Calculated properties

Compound	Space group	Theory	Result
orthorhombic La3ScH4I8	Imm2, #44	HSE06+D3	unit-cell volume (32 atoms) 925.7 Å³; volume per atom 28.93 Å³
rhombohedral YCd2BiO6	R3, #146	r2SCAN	unit cell volume (hexagonal axes, 30 atoms) 417.2 Å³; volume per atom 13.91 Å³
cubic GdIr2	Fd-3m, #227	rev-vdW-DF2	volume of the unit cell (Z = 8) 433.4 Å³
Zr8Tc	R32	r2SCAN	unit cell volume (hexagonal axes) 597.5 Å³; number of formula units Z 3; volume per atom 22.13 Å³
ScHfV2P2	I4mm	HSE06	unit cell volume 179.4 Å³; number of formula units Z 2; volume per atom 14.95 Å³
cubic ZrVMnOs	F-43m, #216	PBE+rVV10L	volume of the conventional unit cell 236.6 Å³; number of formula units Z 4; volume per atom 14.79 Å³
tetragonal MgNiRh4In2	P4/mmm, #123	r2SCAN	unit cell volume 120.4 Å³; number of atoms in the cell 8
orthorhombic TlSiF5	Imm2, #44	r2SCAN	volume of the conventional unit cell 258.3 Å³; number of formula units Z 2